Computed values

Task: estimate the r2SCAN+U result for ZnMn2SnO6 (R3).
Answer: m_e* 1.20 mₑ

Task: estimate the hybrid DFT (HSE06) result for CdHfGeO5 (C2/c).
Answer: theoretical E_g^dir 4.23 eV, theoretical E_g^SOC 4.20 eV and theoretical lowest direct bandgap including spin-orbit interaction 4.22 eV

Q: What does r2SCAN+U give for MgTi2O4 (P1)?
A: The energy above the convex hull is 57 meV atom⁻¹ and the ρ is 3.93 g cm⁻³.
Measurements on MgTi2O4 (spinel, Fd-3m) find a density of 4.05 g/cm³ (pycnometry).

Q: What does r2SCAN+D3(BJ) give for WMo3SSe7 (P3m1) (at 6 GPa)?
A: The frequency of the lowest Γ-point optical mode (negative values denote imaginary frequencies) is 27.57 cm⁻¹.

Q: What does r2SCAN+rVV10 give for La4BiTe3 (R-3m)?
A: The R at λ = 450 nm is 26 %, the R at λ = 550 nm is 24 %, the R at λ = 633 nm is 26 % and the R at λ = 650 nm is 25 %.

Q: What does DFT (r2SCAN) give for Fe2Co3Ir2 (C2/m)?
A: The zz component of the Fe electric-field-gradient tensor in its principal axis system is -1.12 ×10²¹ V/m².

Task: estimate the DFT (PBEsol) result for Gd4P3Sb (Cmmm).
Answer: speed of sound (longitudinal, polycrystalline) 4.477 km/s, polycrystalline transverse sound velocity 2.627 km/s and θ_D from elastic constants 299.7 K

Q: What does r2SCAN+rVV10 give for InAlCl6 (C2)?
A: The hole effective mass at 4° from [101] is 1.8 mₑ, the hole effective mass along b is 4.1 mₑ and the hole effective mass at 4° from [10−1] is 7.6 mₑ.

Q: What does B3LYP give for AlSiP (P3m1) (-4.5% biaxial strain in the (0001) plane, other dimensions held)?
A: The theoretical bandgap energy is 1.98 eV.

Q: What does DFT (r2SCAN) give for V6MoRu (Amm2)?
A: The plasma frequency is 5.48 eV, the v_F,rms is 3.80 ×10⁵ m/s, the ρλ is 7.19 ×10⁻¹⁶ Ω m², the lowest plasma frequency ω_p is 5.04 eV, the maximum plasma energy ħω_p is 6.19 eV and the resistivity–mean free path product along the best axis is 5.94 ×10⁻¹⁶ Ω m².

Q: What does HSE06 + SOC give for p-type carriers in In2GeSe4 (C2/m)?
A: The Seebeck coefficient at 900 K and a carrier concentration of 1e+18 cm⁻³ is 20 μV K⁻¹, the Seebeck coefficient at 900 K and a carrier concentration of 1e+19 cm⁻³ is 337 μV K⁻¹, the Seebeck coefficient at 900 K and a carrier concentration of 1e+20 cm⁻³ is 261 μV K⁻¹ and the Seebeck coefficient at 900 K and a carrier concentration of 1e+21 cm⁻³ is 105 μV K⁻¹.

Q: What does DFT (r2SCAN) give for ZnBeS2 (Cm)?
A: The mean Bader atomic volume of zinc is 12.6 Å³, the mean Bader atomic volume of beryllium is 2.1 Å³ and the mean Bader atomic volume of sulfur is 26.3 Å³.